Simulation summary

With DFT-r2SCAN, we obtain for hafnium tetrafluoride (C2/c, No. 15) an electron density of states mass of 1.2 m_e, an effective density of conduction states at 300 K of 3.4e+19 per cm³, a distance to the next conduction band of 0.97 eV, a hole mass of 6.2 m_e, a hole density of states mass of 8.5 m_e and an effective density of valence states at 300 K of 6.2e+20 per cm³. Calculations on Al4Pu4O11 (Pm) with DFT-r2SCAN yield an electron density of states mass of 6.4 m_e, an effective density of conduction states at 300 K of 4.1e+20 per cm³, a distance to the next conduction band of its spin of 0.01 eV, a distance to the conduction bottom of the other spin of 0.02 eV, a hole mass of 1.9 m_e and a hole density of states mass of 1.8 m_e.